compound  space group  case  functional  remark  result
SrCaZnP2  Cmc21  Al on Zn's site, in the growth that favours it most  r²SCAN with HSE06 band edges  -  defect formation energy ΔHD,q (q = +1, EF = EV) -0.17 eV; defect formation energy ΔHD,q (q = 0, EF = EV) 0.81 eV
C15H15NO8  P-1  Cl on O's site, site 2i at 0.24 0.18 0.46, in equilibrium with the phases into which the crystal would decompose  r²SCAN+rVV10 with HSE06 band edges  -  defect formation energy ΔHD,q (q = +1, EF = EV) 0.18 eV; defect formation energy ΔHD,q (q = 0, EF = EV) 0.77 eV; defect formation energy ΔHD,q (q = -1, EF = EV) 3.18 eV
orthorhombic Mg3 Mo1 N4  Pmn21  vacant Mo site, assuming phase equilibrium with the bulk decomposition products  r²SCAN with HSE06 band edges  further charges may be stable  defect formation energy ΔHD,q (q = -2, EF = EV) 14.52 eV; defect formation energy ΔHD,q (q = -3, EF = EV) 18.96 eV; defect formation energy ΔHD,q (q = -4, EF = EV) 23.04 eV; defect formation energy ΔHD,q (q = -5, EF = EV) 27.73 eV
hexagonal Al1 La3 Mg1 S7  P63  vacant Al site, at the allowed chemical potentials that minimize its formation energy  r²SCAN with HSE06 band edges  further charges may be stable  defect formation energy ΔHD,q (q = +3, EF = EV) -0.39 eV; defect formation energy ΔHD,q (q = +2, EF = EV) 0.53 eV; defect formation energy ΔHD,q (q = +1, EF = EV) 1.48 eV; defect formation energy ΔHD,q (q = 0, EF = EV) 3.07 eV; defect formation energy ΔHD,q (q = -1, EF = EV) 4.05 eV; defect formation energy ΔHD,q (q = -2, EF = EV) 5.90 eV
cubic Li3 S4 Ti1 Tl1  P-43m  Nb replacing Ti, at the allowed chemical potentials that minimize its formation energy  r²SCAN+rVV10 with HSE06 band edges  -  defect formation energy ΔHD,q (q = +1, EF = EV) -1.20 eV; defect formation energy ΔHD,q (q = 0, EF = EV) 1.42 eV; defect formation energy ΔHD,q (q = -1, EF = EV) 4.66 eV
rhombohedral Al3 Cs2 F12 Li1  R-3m  Ba replacing Cs, at the allowed chemical potentials that minimize its formation energy  r²SCAN with HSE06 band edges  -  defect formation energy ΔHD,q (q = +1, EF = EV) -5.76 eV; defect formation energy ΔHD,q (q = 0, EF = EV) 2.89 eV
KNdS2  R-3m  Nd vacancy, in the growth that favours it most  r²SCAN+rVV10 with HSE06 band edges  further charges may be stable  defect formation energy ΔHD,q (q = -3, EF = EV) 7.44 eV
orthorhombic Al1 Ga1 O3  Pna21  Mg replacing Al, 4a site, fractional coordinates 0.19, 0.16, 0.41, growth limit where the defect forms most readily  r²SCAN with HSE06 band edges  further charges may be stable  defect formation energy ΔHD,q (q = 0, EF = EV) 1.47 eV; defect formation energy ΔHD,q (q = -1, EF = EV) 3.34 eV
rhombohedral B6 Br1 K3 O10  R3m  Si replacing B, 9b lattice site, (x, y, z) = (0.25, 0.75, 0.34), growth limit where this defect forms most easily  r²SCAN with HSE06 band edges  -  defect formation energy ΔHD,q (q = +1, EF = EV) -2.34 eV; defect formation energy ΔHD,q (q = 0, EF = EV) 2.82 eV; defect formation energy ΔHD,q (q = -1, EF = EV) 7.69 eV
LaB3O6  C2/c  Cl on O's site, site 8f at 0.2 0.42 0.5, in the growth that favours it most  r²SCAN with HSE06 band edges  -  defect formation energy ΔHD,q (q = +1, EF = EV) -1.62 eV; defect formation energy ΔHD,q (q = 0, EF = EV) 3.91 eV; defect formation energy ΔHD,q (q = -1, EF = EV) 8.18 eV
monoclinic Ag1 Ga1 S3 Zn1  Cm  H interstitial, at the allowed chemical potentials that minimize its formation energy  r²SCAN with HSE06 band edges  -  defect formation energy ΔHD,q (q = +1, EF = EV) 0.38 eV; defect formation energy ΔHD,q (q = -1, EF = EV) 3.51 eV
tetragonal Ag2 Ca1 O4  I41/a  C replacing O, assuming phase equilibrium with the bulk decomposition products  r²SCAN with HSE06 band edges  -  defect formation energy ΔHD,q (q = 0, EF = EV) 7.68 eV
trigonal B2 F2 O3 Sn1  P31m  N replacing O, at the allowed chemical potentials that minimize its formation energy  r²SCAN+rVV10 with HSE06 band edges  further charges may be stable  defect formation energy ΔHD,q (q = 0, EF = EV) 2.33 eV; defect formation energy ΔHD,q (q = -1, EF = EV) 3.83 eV
orthorhombic Ba1 Cu1 Se1 Te2 Y1  Cmcm  Zr replacing Y, at the allowed chemical potentials that minimize its formation energy  r²SCAN+rVV10 with HSE06 band edges  further charges may be stable  defect formation energy ΔHD,q (q = +1, EF = EV) -0.35 eV; defect formation energy ΔHD,q (q = 0, EF = EV) 0.61 eV; defect formation energy ΔHD,q (q = -1, EF = EV) 2.44 eV
orthorhombic ordered Mg0.5Zn0.5Se  Pna21  native Mg interstitial, at the allowed chemical potentials that minimize its formation energy  r²SCAN+rVV10 with HSE06 band edges  further charges may be stable  defect formation energy ΔHD,q (q = +2, EF = EV) -1.55 eV
zinc-blende AlP  F-43m  interstitial P, in the growth that favours it most  r²SCAN with HSE06 band edges  -  defect formation energy ΔHD,q (q = +3, EF = EV) 2.05 eV; defect formation energy ΔHD,q (q = +2, EF = EV) 2.30 eV; defect formation energy ΔHD,q (q = +1, EF = EV) 2.25 eV; defect formation energy ΔHD,q (q = 0, EF = EV) 3.56 eV; defect formation energy ΔHD,q (q = -1, EF = EV) 5.01 eV
monoclinic Sc2Se3 (scandium sesquiselenide)  C2/m  vacant Sc site, defect at 2d (0, 0.5, 0.5), synthesis conditions under which it forms most readily  r²SCAN with HSE06 band edges  -  defect formation energy ΔHD,q (q = +1, EF = EV) 2.15 eV; defect formation energy ΔHD,q (q = -1, EF = EV) 2.54 eV; defect formation energy ΔHD,q (q = -3, EF = EV) 3.07 eV
Gd2S3-type Y2O3  Pnma  interstitial Y, in the growth that favours it most  r²SCAN with HSE06 band edges  further charges may be stable  defect formation energy ΔHD,q (q = +3, EF = EV) -5.13 eV
YCuW2O8  P-1  Co on Cu's site, in the growth that favours it most  r²SCAN with HSE06 band edges  further charges may be stable  defect formation energy ΔHD,q (q = +2, EF = EV) 0.90 eV; defect formation energy ΔHD,q (q = +1, EF = EV) 0.14 eV; defect formation energy ΔHD,q (q = 0, EF = EV) 1.59 eV
wurtzite BeTe  P63mc  interstitial Li, in the growth that favours it most  r²SCAN with HSE06 band edges  -  defect formation energy ΔHD,q (q = +1, EF = EV) 0.07 eV; defect formation energy ΔHD,q (q = 0, EF = EV) 2.92 eV
cubic Ba2 O6 Se1 Sr1  Fm-3m  vacant Sr site, at the allowed chemical potentials that minimize its formation energy  r²SCAN with HSE06 band edges  -  defect formation energy ΔHD,q (q = -2, EF = EV) 4.68 eV
monoclinic Au1 Ga1 S2  Cc  native Au interstitial, at the allowed chemical potentials that minimize its formation energy  r²SCAN with HSE06 band edges  -  defect formation energy ΔHD,q (q = +1, EF = EV) 0.64 eV; defect formation energy ΔHD,q (q = 0, EF = EV) 2.42 eV; defect formation energy ΔHD,q (q = -1, EF = EV) 3.57 eV; defect formation energy ΔHD,q (q = -2, EF = EV) 5.97 eV; defect formation energy ΔHD,q (q = -3, EF = EV) 7.89 eV
zinc-blende Ge0.5Si0.5  -  Er replacing Si, at the allowed chemical potentials that minimize its formation energy  r²SCAN with HSE06 band edges  -  defect formation energy ΔHD,q (q = 0, EF = EV) 3.59 eV; defect formation energy ΔHD,q (q = -1, EF = EV) 4.14 eV
Li3BS3  Pnma  N on S's site, site 8d at 0.08 0.59 0.24, in the growth that favours it most  r²SCAN with HSE06 band edges  -  defect formation energy ΔHD,q (q = +1, EF = EV) 2.58 eV; defect formation energy ΔHD,q (q = 0, EF = EV) 3.45 eV; defect formation energy ΔHD,q (q = -1, EF = EV) 5.10 eV